Computed values

Calculations on Ba(VO)2(PO4)2 (Cc) with r2SCAN+U (remark: the magnetic order is undecided) yield a total magnetic moment of 0.00 μB per formula unit.
With r2SCAN+D3(BJ), we obtain for CrI$_{2}$ (P2$_{1}$) a net magnetic moment of 0.00 μB/formula unit.
Calculations on Ti$_{3}$Rh$_{5}$ (Pbam) with DFT (r2SCAN) yield a net magnetic moment of 0.00 μB/formula unit.
With r2SCAN+rVV10, we obtain for CuB9N9I (No. 174) a net magnetic moment per formula unit of 0.00 μB.
With DFT (r2SCAN), we obtain for TaAu$_{12}$ (Im$\bar{3}$) a net magnetic moment of 0.00 μB/formula unit.
Calculations on GeCrO$_{3}$ (P$\bar{1}$) with PBE+U yield a net moment of 0.00 μB/formula unit.
With DFT (r2SCAN), we obtain for Zr6Re6AlSi5 (P-62m) a magnetic moment of 0.00 μB/formula unit.
Calculations on Ag$_{3}$IrF$_{6}$ (P2$_{1}$/c) with DFT (r2SCAN) yield a magnetic moment of 0.00 μB per formula unit.
With r2SCAN+rVV10, we obtain for KNaSb2S4 (P21) a total spin moment per formula unit of 0.00 μB.
Calculations on Eu2PBr2 (P-3m1) with r2SCAN+rVV10 (remark: the magnetic order is undecided) yield a magnetic moment of 13.0 μB/formula unit.
With hybrid DFT (HSE06), we obtain for Cu$_{2}$GaAlSe$_{4}$ (I$\bar{4}$) a total magnetic moment of 0.00 μB per formula unit.
Calculations on Cu2MnAlSe4 (I-4) with hybrid DFT (HSE06) (remark: the magnetic order is undecided) yield a magnetic moment per formula unit of 4.0 μB.
Calculations on NdCuSi (P6$_{3}$/mmc) with HISS (remark: other calculations of this phase find no net moment) yield a net moment of 3.03 μB per formula unit.
Calculations on HfIrZn (Cmcm) with DFT (r2SCAN) yield a total magnetic moment of 0.00 μB per formula unit.
Calculations on Ca$_{2}$Pt (Fm$\bar{3}$m) with DFT (r2SCAN) yield a total magnetic moment of 0.00 μB/formula unit.
With DFT (LDA), we obtain for Cr3AgO8 (C2/m) (remark: other calculations of this phase find no net moment) a total spin moment per formula unit of 2.92 μB.